Simulation summary

At the DFT (PBE) level, BaFeSb2 (P4/nmm) shows a site magnetic moment (max.) of 2.56 Bohr magnetons, a magnetization of 0.00 T, an absolute DOS spin polarization at E_F of 0.0 % and an energy gain of the FM state over the most stable alternative spin configuration of -232 meV per magnetic atom.
At the DFT (PBE) level, Eu3O4Br (Cmcm) shows a site magnetic moment (max.) of 6.15 Bohr magnetons, a magnetization of 1.52 T, an absolute DOS spin polarization at E_F of 100 % and an energy gain of the FM state over the most stable alternative spin configuration of 43 meV per magnetic atom.
According to r2SCAN meta-GGA, MnFeSb2 (P-3m1) (remark: the magnetic order is undecided) has a site magnetic moment (max.) of 3.87 Bohr magnetons, a magnetization of 0.92 T, an absolute DOS spin polarization at E_F of 61 % and an energy gain of the FM state over the most stable alternative spin configuration of 3 meV per magnetic atom.
At the r2SCAN meta-GGA level, TiOI (Pmmn) (remark: the magnetic order is undecided) shows a site magnetic moment (max.) of 0.69 Bohr magnetons, a magnetization of 0.17 T and an energy gain of the FM state over the most stable alternative spin configuration of 0.0 meV per magnetic atom.
At the r2SCAN meta-GGA level, NiMnSnS4 (P2/m) (remark: the magnetic order is undecided) shows a site magnetic moment (max.) of 4.26 Bohr magnetons and a magnetization of 0.27 T.
According to DFT (PBEsol), KPd3O6 (Cmcm) (remark: the magnetic order is undecided) has a site magnetic moment (max.) of 0.17 Bohr magnetons, a magnetization of 0.00 T, an absolute DOS spin polarization at E_F of 0.0 % and an energy gain of the FM state over the most stable alternative spin configuration of -1 meV per magnetic atom.
According to r2SCAN meta-GGA, Ni2MnAl (I4/mmm) has a site magnetic moment (max.) of 3.62 Bohr magnetons, a magnetization of 1.17 T, an absolute DOS spin polarization at E_F of 21 % and an energy gain of the FM state over the most stable alternative spin configuration of 53 meV per magnetic atom.
At the r2SCAN meta-GGA level, EuIrSi (Pnma) shows a site magnetic moment (max.) of 6.66 Bohr magnetons, a magnetization of 0.00 T, an absolute DOS spin polarization at E_F of 0.0 % and an energy gain of the FM state over the most stable alternative spin configuration of -4 meV per magnetic atom.
According to r2SCAN+rVV10, RuReBr6 (P-31m) has a site magnetic moment (max.) of 1.71 Bohr magnetons and a magnetization of 0.00 T.
According to r2SCAN meta-GGA, MnSb (F-43m) has a site magnetic moment (max.) of 4.12 Bohr magnetons, a magnetization of 0.78 T, an absolute DOS spin polarization at E_F of 100 % and an energy gain of the FM state over the most stable alternative spin configuration of 71 meV per magnetic atom. Measurements on MnSb (P63/mmc) find an ordered moment of 3.3 μB (powder, for Mn, 293 K, form factor extrapolated to H = 0, neutron diffraction) and a saturation magnetisation of 0.892 T (298 K).
According to r2SCAN meta-GGA, Sc3Co4Al (I4/mmm) has a site magnetic moment (max.) of 1.10 Bohr magnetons, a magnetization of 0.00 T, an absolute DOS spin polarization at E_F of 0.0 % and an energy gain of the FM state over the most stable alternative spin configuration of -64.2 meV per magnetic atom.
At the r2SCAN+U level, rubidium tetrafluoroferrate(III) (P-6m2) shows a site magnetic moment (max.) of 3.93 Bohr magnetons, a magnetization of 0.00 T and an energy gain of the FM state over the most stable alternative spin configuration of -52 meV per magnetic atom.
According to r2SCAN+U, Mg4Mn2SiO8 (I4/mmm) has a site magnetic moment (max.) of 4.14 Bohr magnetons, a magnetization of 0.00 T and an energy gain of the FM state over the most stable alternative spin configuration of -68 meV per magnetic atom.
According to r2SCAN+U, La2NiScO6 (C2/m) has a site magnetic moment (max.) of 0.96 Bohr magnetons, a magnetization of 0.00 T and an energy gain of the FM state over the most stable alternative spin configuration of -1 meV per magnetic atom.
At the r2SCAN meta-GGA level, LaCrThN4 (I4mm) (remark: the magnetic order is undecided) shows a site magnetic moment (max.) of 1.17 Bohr magnetons, a magnetization of 0.00 T, an absolute DOS spin polarization at E_F of 0.0 % and an energy gain of the FM state over the most stable alternative spin configuration of -2 meV per magnetic atom.
According to r2SCAN meta-GGA, GdGaAl (P-6m2) has a site magnetic moment (max.) of 7.20 Bohr magnetons, a magnetization of 0.00 T, an absolute DOS spin polarization at E_F of 0.0 % and an energy gain of the FM state over the most stable alternative spin configuration of -13.5 meV per magnetic atom.
According to r2SCAN meta-GGA, V2IrB2 (P4/mbm) has a site magnetic moment (max.) of 0.27 Bohr magnetons, a magnetization of 0.15 T, an absolute DOS spin polarization at E_F of 62 % and an energy gain of the FM state over the most stable alternative spin configuration of 1 meV per magnetic atom.
At the r2SCAN+rVV10 level, NaHfSe2 (P6_3/mmc) (remark: the magnetic order is undecided) shows a site magnetic moment (max.) of 0.37 Bohr magnetons, a magnetization of 0.12 T, an absolute DOS spin polarization at E_F of 34 % and an energy gain of the FM state over the most stable alternative spin configuration of 1.7 meV per magnetic atom.
According to r2SCAN meta-GGA, GdMg3 (Pm-3m) has a site magnetic moment (max.) of 7.81 Bohr magnetons, a magnetization of 0.00 T, an absolute DOS spin polarization at E_F of 0.0 % and an energy gain of the FM state over the most stable alternative spin configuration of -316 meV per magnetic atom.
According to r2SCAN meta-GGA, Mn4Pd5Sn4 (P-4m2) has a site magnetic moment (max.) of 4.15 Bohr magnetons, a magnetization of 0.79 T, an absolute DOS spin polarization at E_F of 12 % and an energy gain of the FM state over the most stable alternative spin configuration of 8 meV per magnetic atom.
According to r2SCAN meta-GGA, copper(III) fluoride (I4/mcm) has a site magnetic moment (max.) of 1.09 Bohr magnetons, a magnetization of 0.00 T and an energy gain of the FM state over the most stable alternative spin configuration of -385 meV per magnetic atom.
According to r2SCAN+U, TlMnF4 (C2/c) (remark: the magnetic order is undecided) has a site magnetic moment (max.) of 3.30 Bohr magnetons, a magnetization of 0.51 T and an energy gain of the FM state over the most stable alternative spin configuration of 0.0 meV per magnetic atom. Experiment gives TlMnF4 (phase not stated) an ordered moment of 3.13 μB (for Mn, 1.34 K, neutron powder diffraction).
According to r2SCAN+U, NaFeF6 (R-3) (remark: the magnetic order is undecided) has a site magnetic moment (max.) of 2.50 Bohr magnetons, a magnetization of 0.33 T and an energy gain of the FM state over the most stable alternative spin configuration of 0.0 meV per magnetic atom.
According to r2SCAN meta-GGA, Ti3Cr3BP2 (P-62m) has a site magnetic moment (max.) of 1.34 Bohr magnetons, a magnetization of 0.34 T, an absolute DOS spin polarization at E_F of 71 % and an energy gain of the FM state over the most stable alternative spin configuration of 43 meV per magnetic atom.